Simulation summary

ZnBeSe2 in I-42d, no. 122, Zn_Se by r2SCAN with HSE06 band edges -> zero-phonon line for hole capture in charge state 0 1.81 eV, reorganization energy for hole capture by the q = 0 defect 0.71 eV, avg. phonon energy (h⁺ capture at q = 0) 28 meV, classical nonradiative hole-trapping barrier (defect charge 0 before capture) 0.42 eV, peak photon energy emitted if hole capture by the 0 charge state is radiative 1.10 eV, FWHM at room temperature of the luminescence from hole capture by a centre of charge 0 0.47 eV
La2ScPt4Si3 in P-4m2, no. 115 by r2SCAN -> interband part of Im ε(ω) at a photon energy of 0.5 eV 68, interband part of Im ε(ω) at a photon energy of 0.75 eV 46, interband part of Im ε(ω) at a photon energy of 1 eV 24, interband part of Im ε(ω) at a photon energy of 1.25 eV 19, interband part of Im ε(ω) at a photon energy of 1.5 eV 16, interband part of Im ε(ω) at a photon energy of 2 eV 11
amorphous Si0.4Y0.4La0.2O1.258N0.295 by r2SCAN (remark: a learned potential made the glass) -> computed E_gap (incl. tail states) 3.495 eV
NpAsTe in P4/nmm, no. 129 by PBEsol+SOC -> electronic density of states near the Fermi level (within about 0.2 eV) 1.985 states/eV per atom, highest spin moment of any atom 3.164 Bohr magnetons, maximum magnitude of the site-projected orbital moment 3.363 Bohr magnetons
BaP4Te2 in Pnma, (101) surface, ending in half a plane of Te over Ba, from the bulk band edges by r2SCAN+rVV10 -> surface ionisation energy 4.67 eV
Ac3NpO7 in Cmcm, no. 63 by r2SCAN -> electron m* (∥ c) 7.3 mₑ, electron effective mass along b 15 mₑ, effective mass of electrons along the crystallographic a axis 34 mₑ
BaSnS3 in Pnma, no. 62, absolute temperature 300 K by r2SCAN+rVV10 -> lattice contribution to the thermal conductivity 2.8 W/(m·K), isotope-pure lattice thermal conductivity (LTC) 2.8 W/(m·K), κ_lat (grain size 100 nm) 1.9 W/(m·K), lattice thermal diffusivity (D_lat) 1.8 mm²/s, ρc_v 1.58 MJ/(m³ K), heat-capacity-weighted anharmonic phonon linewidth as a percentage of frequency 2.2
Pd3Ag4Au2 in C2/m by r2SCAN -> 400–700 nm absorption cross section per volume of a sphere in water in the small-particle limit 22 μm²/μm³, 700–1350 nm absorption cross section per volume of a sphere in water in the small-particle limit 5.4 μm²/μm³
SrPd5 in P6/mmm, (21-30) surface by r2SCAN+rVV10 -> WF 3.90 eV
YF3, diffusion of interstitial H, orthorhombic, +1 charge state by r2SCAN (remark: this method missed its lab check) -> migration energy barrier Em within the (0 1 0) plane 0.41 eV
CaMg2As2 in P-3m1, no. 164, p-type conduction by r2SCAN+SOC -> thermoelectric power at room temperature and a carrier density of 1e+18 cm⁻³ 405 μV/K, thermoelectric power at room temperature and a carrier density of 1e+19 cm⁻³ 220 μV/K, thermoelectric power at room temperature and a carrier density of 1e+20 cm⁻³ 96 μV/K, thermoelectric power at room temperature and a carrier density of 1e+21 cm⁻³ 41 μV/K
YCu3As2 in P-3m1, no. 164, with the lattice vectors of YCu3P2 by r2SCAN -> lowest optical-branch frequency at the BZ center (negative for an imaginary mode) 110.8 cm⁻¹
Sc3Se in Cmcm, (001) surface, 4.2 Å film by vdW-DF3-opt2 -> electronic density of states near the Fermi level (within about 0.2 eV) 1.712 states/eV per atom
K4Y3SbSe8 in R-3m, no. 166 by r2SCAN+rVV10 -> heat of formation -1.74 eV/atom
PbVSbO6 in P312 by r2SCAN shifted to the HSE06 gap -> computed absorption threshold measured from the band-gap energy 0.69 eV, photon energy hν at the 10 per micron onset of direct absorption 2.64 eV, direct absorption coefficient at 589 nm 0.30 per μm, ideal solar cell efficiency for a 0.5 μm thick absorber with direct absorption only 15.1 %
Cu3Ta7O19 in P6_3/m, no. 176, V_O⁰, under oxygen-rich conditions by r2SCAN -> defect formation enthalpy ΔHf 4.60 eV
amorphous Si75Y25 oxide by r2SCAN+rVV10 (remark: a learned potential made the glass) -> electronic contribution to the dielectric constant 2.58, static dielectric constant ε0 7.21
YRuAl in P-6m2, no. 187 by HSE12s+SOC -> computed bandgap 0.00 eV
amorphous Ni68W5Si27 by r2SCAN (remark: a learned potential made the glass; some cells are partly ordered; not converged) -> Seebeck coefficient at room temperature 4.7 μV/K
MoV3C4 in Pmm2 by optB86b-vdW -> electronic density of states near the Fermi level (within about 0.2 eV) 0.770 states/eV per atom
TmPdGa2 in Cmcm by r2SCAN -> product of resistivity and electron mean free path along the least favourable axis 17.2 ×10⁻¹⁶ Ω m²
Eu3GdO4Cl4 in Pmm2, no. 25 by r2SCAN -> m(Gd) 6.85 Bohr magnetons
La2Rh3GeSi4 in P-4m2, no. 115 by r2SCAN -> occupation n_5d per La atom 2.2, mean energy of the filled lanthanum 5d states measured from the Fermi level -2.75 eV, occupation n_4f per La atom 0.2, mean energy of the filled lanthanum 4f states measured from the Fermi level -1.93 eV, occupation n_4d per Rh atom 8.4, mean energy of the filled rhodium 4d states measured from the Fermi level -2.81 eV
Tb7RhI12 in R-3, no. 148 by r2SCAN+rVV10 -> occupation n_5d per Tb atom 2.0, occupation n_4d per Rh atom 8.0, VBM-referenced center of mass of the occupied Rh 4d partial DOS -2.98 eV, occupation n_5p per I atom 5.3, VBM-referenced center of mass of the occupied I 5p partial DOS -4.46 eV
Zr2AuGa3 in R-3m, no. 166 by PET-OMat-S (machine-learned potential) -> bulk modulus B 118 GPa
EuZn2Ge2 in P4/nmm by PBEsol -> electrical resistivity along the a axis at room temperature 18 uOhm cm, c-axis resistivity at room temperature 220 uOhm cm
Li4Ni3Mn3O12 in P-1 by r2SCAN+U -> elastic shear modulus 64 GPa, Young's modulus 161 GPa
Ba5Ga in P4/mmm, no. 123 by HISS -> electronic density of states near the Fermi level (within about 0.2 eV) 1.204 states/eV per atom
ferroelectric NaNO2 by r2SCAN -> frequency of the strongest IR mode 1247 cm⁻¹, highest infrared intensity among the vibrational modes 973 km/mol, IR intensity summed over all modes 1253 km/mol, maximum polar LO phonon wavenumber 1385 cm⁻¹
C13H21NO3 in P2_1, no. 4 by r2SCAN+rVV10 -> 11 component of the elastic stiffness tensor in Voigt notation 21.4 GPa, 12 component of the elastic stiffness tensor in Voigt notation 5.0 GPa, 13 component of the elastic stiffness tensor in Voigt notation 5.6 GPa, 22 component of the elastic stiffness tensor in Voigt notation 22.9 GPa, 23 component of the elastic stiffness tensor in Voigt notation 6.1 GPa, 33 component of the elastic stiffness tensor in Voigt notation 18.2 GPa
GeSi2O6 in C2/c, no. 15, Cl_O, Wyckoff position 8f (0.11, 0.12, 0.55) by r2SCAN with HSE06 band edges -> zero-phonon line for hole capture in charge state 0 4.00 eV, reorganization energy for hole capture by the q = 0 defect 2.44 eV, avg. phonon energy (h⁺ capture at q = 0) 47 meV, peak photon energy emitted if hole capture by the 0 charge state is radiative 1.56 eV, FWHM at room temperature of the luminescence from hole capture by a centre of charge 0 0.94 eV
ZrFeIrAl in F-43m, no. 216 by r2SCAN -> Zr phonon band center 220 cm⁻¹, Fe phonon band center 213 cm⁻¹, Ir phonon band center 138 cm⁻¹, Al phonon band center 292 cm⁻¹